Simulation summary

r2SCAN gives CaGa4(001) surface in No. 139 (Ca termination above Ga) a work function of 2.60 eV.
r2SCAN predicts that PbSn2S3 in No. 71 has a theoretical energy gap of 0.00 eV.
r2SCAN gives NdVO4 in I41/amd (at 300 K) a lattice thermal conductivity of 9.2 W m-1 K-1, a monoisotopic lattice thermal conductivity of 9.3 W m-1 K-1, a lattice thermal conductivity κ_L for 100 nm grains of 6.0 W m-1 K-1, a phonon thermal diffusivity of 4.3 mm²/s, a constant-volume heat capacity of 2.13 MJ/(m³ K) and a heat-capacity-weighted anharmonic linewidth-to-frequency ratio in percent of 1.9.
r2SCAN gives Ba2Pd5Au12 in No. 166 a mean Bader charge on barium atoms of 1.40 e, a mean Bader charge on palladium atoms of -0.03 e and a mean Bader charge on gold atoms of -0.22 e.